Sc2CoAu intermetallic [P4/mmm] by r²SCAN => free-carrier plasma frequency 4.79 eV, vF,rms 5.83 ×10⁵ m/s, ρ·λ 13.4 ×10⁻¹⁶ Ω m², lowest plasma frequency ωp 4.52 eV, Drude plasma energy (maximum over directions) 5.27 eV, ρλ along the most favorable axis 10.8 ×10⁻¹⁶ Ω m²
NiHg intermetallic [Pm-3m] by r²SCAN => free-carrier plasma frequency 6.09 eV, vF,rms 6.08 ×10⁵ m/s, ρ·λ 8.20 ×10⁻¹⁶ Ω m²